First-principles data

Hf6Pb2Si [P-62m]; r2SCAN, with faces that a learned potential relaxed and DFT didn't; energy of formation of a 5 nm nanocrystal based on surface slabs optimised with an ML potential instead of DFT: -0.064 eV per atom
CsGaS3 [P2_1/c]; r2SCAN+rVV10, with faces that a learned potential relaxed and DFT didn't; energy of formation of a 5 nm nanocrystal based on surface slabs optimised with an ML potential instead of DFT: -0.948 eV per atom